Simulation summary

tetragonal Ag1 Cd2 In1 O4 (I-42m)
functional: HSE
theoretical direct band gap: 0.788 eV
harmonic mean of the directional hole effective masses: 0.656 m_0

tetragonal K3 Rb1 S2 (P-4m2)
functional: r2SCAN+rVV10
shortest K–S distance: 3.20 Å
shortest Rb–S distance: 3.26 Å

hexagonal Ga3 Ge2 Mg3 Ru1 (P-62m)
functional: r2SCAN+SOC
enthalpy of formation: -0.21 eV per atom

tetragonal Cr1 Ge1 O6 Rh1 (P4_2nm)
functional: r2SCAN+U
number of 3d electrons per chromium atom in filled states: 4.0
band center ε_3d − EF of occupied Cr states: -3.15 eV
number of 4d electrons per rhodium atom in filled states: 6.9
band center ε_4d − EF of occupied Rh states: -3.62 eV
number of 4s electrons per germanium atom in filled states: 0.6
band center ε_4s − EF of occupied Ge states: -8.56 eV

rhombohedral Ge6 In1 Se8 (R-3)
functional: r2SCAN+rVV10
energy barrier for interlayer sliding: 8.66 meV/Å^2
interlayer sliding barrier (at the harder gap if there are two): 8.66 meV/Å^2

4H-carborundum (P6_3mc), complex formed by silicon on the carbon site and silicon-site vanadium
functional: r²SCAN
transition level ε(+3/+2) measured from the VBM: -0.12 eV
transition level ε(+2/+1) measured from the VBM: -0.05 eV
transition level ε(+1/0) measured from the VBM: 1.19 eV
acceptor ionization energy (0/-1): 1.92 eV

Sr4N2HBr (R-3m), C substituting for N, 1 in 8
functional: r2SCAN+D4
remark: doubtful: it includes the strain energy of another functional's geometry
energy of substitution: 3.86 eV

tetragonal Cr4 Ni5 Rh4 (I4/m), (1 1 0) surface plane, 6.5 Å thick layer
functional: r²SCAN
mean nearest-neighbour distance: 2.463 Å
slab thickness d between the centres of the outermost atoms: 5.934 Å
minimum interatomic distance: 2.445 Å